{"formula": "BaPdP", "sg": "P2₁/c", "xc": "hybrid DFT (HSE06)", "calculated smallest direct gap [eV]": 0.82, "calculated SOC-corrected band gap [eV]": 0.50}
{"formula": "MnCrO4", "sg": "P21/c", "xc": "r2SCAN+U", "calculated smallest direct gap [eV]": 1.65}
{"formula": "KSrFeBr₅", "sg": "C2/c", "xc": "hybrid DFT (HSE06)", "calculated smallest direct gap [eV]": 3.63}
{"formula": "Li₄Ca₃Ge₂N₆", "sg": "C2/m", "xc": "hybrid DFT (HSE06)", "calculated smallest direct gap [eV]": 3.93, "calculated SOC-corrected band gap [eV]": 3.82}
{"formula": "Sr3In2N4", "sg": "C2/c", "xc": "DFT (r2SCAN)", "calculated smallest direct gap [eV]": 1.23}
{"formula": "Li3Ra2TaN4", "sg": "C2/c", "xc": "hybrid DFT (HSE06)", "calculated smallest direct gap [eV]": 3.16, "calculated SOC-corrected band gap [eV]": 3.11, "calculated E_g^dir (with SOC) [eV]": 3.11}
{"formula": "Na₆AmO₆", "sg": "R-3", "xc": "hybrid DFT (HSE06)", "calculated smallest direct gap [eV]": 2.41}
{"formula": "AuCrGeS₃", "sg": "Cmcm", "xc": "hybrid DFT (HSE06)", "calculated smallest direct gap [eV]": 1.17}